Calculated properties

- MgNiP (P4/nmm): PBEsol volume per atom 13.9 Å³/atom
- SrRh2Ga2 (I4/mmm, tetragonal): r2SCAN real part ε1 of the complex permittivity for 633 nm light -7.1, ε2 at 633 nm 18
- RhBi4 (Ia-3d, cubic): r²SCAN+rVV10 volume per atom 28.2 Å³/atom
- C12H36Cl2MoP4 (I-42m, tetragonal): r²SCAN+rVV10 c-axis hole effective mass 36 m0
- CaAuGa (P-6m2, hexagonal): r2SCAN reflection dip wavelength λ_dip 530 nm, reflectivity at the bottom of the spectral dip 49 %
- K4Ti4OI12 (Cm, monoclinic): r²SCAN+U+rVV10 shear elastic modulus 5.3 GPa, E-modulus 14.3 GPa, Poisson ratio 0.36, calculated density 4.15 g cm⁻³, bulk modulus of elasticity 16.7 GPa, universal anisotropy index A^U 3.9
- MgPd5Sb (P4/mmm, tetragonal): r2SCAN plasma frequency ωp 4.76 eV, Fermi velocity vF (rms) 7.76 ×10⁵ m/s, ρ0λ product 17.6 ×10⁻¹⁶ Ω m², min. plasma freq. 4.41 eV, maximum Drude plasma frequency 5.40 eV, ρ0λ along the best axis 13.6 ×10⁻¹⁶ Ω m²
- Sr2YRh4Sb3 (P-4m2, tetragonal), neutral Sr-on-Rh antisite defect (site 3 of 3), 30-atom simulation cell, with respect to the elemental phases: HSE06 (remark: doubtful: it includes the strain energy of another functional's geometry) defect formation enthalpy ΔHf 3.08 eV
- YPd2Au8 (C2/m, monoclinic): r2SCAN N_4d(EF) of Y in states/(eV·Y atom) 0.63, N_4d(EF) of Pd in states/(eV·Pd atom) 0.46, N_5d(EF) of Au in states/(eV·Au atom) 0.091
- Fe3Mo (Pm-3n), on the lattice of CrFe3: PBEsol magnetization M 1.30 μ_B/atom
- KBiCuBr6 (C2, monoclinic): r²SCAN+rVV10 electron effective mass m* 11.00 m0
- LaNiO4 (P-1, triclinic), +2% uniaxial deformation along [001]: PET-OMat-S (machine-learned potential) strain-induced change in total energy 1.413 meV atom⁻¹, applied uniaxial stress (σ > 0 for tension) 1.753 GPa
- Sr2V0.5Sn0.5O4 (I4/mmm, tetragonal), disordered solid solution: r²SCAN+U mean magnitude of ms(V) inside atomic spheres 0.79 μ_B
- La2Rh5InB2 (P4/mbm, tetragonal): r2SCAN plasma frequency ωp 4.17 eV, Fermi velocity vF (rms) 5.34 ×10⁵ m/s, ρ0λ product 15.8 ×10⁻¹⁶ Ω m², min. plasma freq. 3.69 eV, maximum Drude plasma frequency 4.99 eV, ρ0λ along the best axis 10.1 ×10⁻¹⁶ Ω m²
- Na5Eu4Si4O16F (I-4, tetragonal): r2SCAN first moment of the normalized sodium partial phonon density of states 153 cm^-1, first moment of the normalized europium partial phonon density of states 141 cm^-1, first moment of the normalized silicon partial phonon density of states 588 cm^-1, first moment of the normalized oxygen partial phonon density of states 450 cm^-1, first moment of the normalized fluorine partial phonon density of states 245 cm^-1
- C7H10CuN2O6 (P-1, triclinic): HSE06 calculated Eg 2.89 eV
- indium antimonide, Cr in an interstitial position: r²SCAN+rVV10 with HSE06 band edges (remark: further charges may be stable) unpaired electron count at charge +1 5
- LaFeCo2 (C2/m): r2SCAN calculated Eg 0.00 eV
- RbMnPuBr6 (P-31c, trigonal): r²SCAN+U+rVV10 shifted to the HSE06 gap photon energy hν at the 1 per micron onset of direct absorption 5.41 eV, calculated absorption onset relative to the band gap 2.01 eV, photon energy hν at the 10 per micron onset of direct absorption 5.84 eV, direct absorption coefficient at 589 nm 0.00 per μm, photovoltaic efficiency limit of a 0.5 μm film from direct optical transitions 0.2 %
- LaAuO2 (Immm, orthorhombic), absolute temperature 300 K: r2SCAN κL along a 8.3 W/m·K, b-axis lattice thermal conductivity 7.2 W/m·K, κL along c 14 W/m·K
- Sr6BiAl(BO3)6(3-2-12) surface (R-3, rhombohedral), top layer half a layer of O, then O, half a layer of O and O: r2SCAN filled surface-state level above Ev 0.66 eV, unoccupied surface-state position below the conduction band edge 0.33 eV, isotropic surface stress f (tensile positive) -0.2 N/m
- Mo2P3 (P-6m2, hexagonal): r2SCAN density of states within about 0.2 eV of the Fermi energy 0.196 states/eV per atom, ħω_p (directional average) 2.700 eV, ħω_p,ab 3.281 eV, bulk resistivity × MFP, directional mean 33.95 10⁻¹⁶ Ω m², in-plane ρλ product 23.48 10⁻¹⁶ Ω m²
- KTlCrO4 (Cmcm): r2SCAN E above hull 31 meV atom⁻¹, E_coh 4.36 eV atom⁻¹, calculated density 4.63 g cm⁻³, ΔEf with SOC -1.789 eV atom⁻¹
- Ir4Ga3Al (P4/mmm, tetragonal), neutral Ir-on-Al antisite defect, 32-atom simulation cell, with respect to the elemental phases: PBEsol defect formation enthalpy ΔHf 3.61 eV